* hafnium hydride Hf5H3 in R-3m: PBEsol, from the Fermi surface average plasma frequency 3.29 eV
* ThMn3Al2 in Cmmm: r2SCAN, from the Fermi surface average plasma frequency 3.57 eV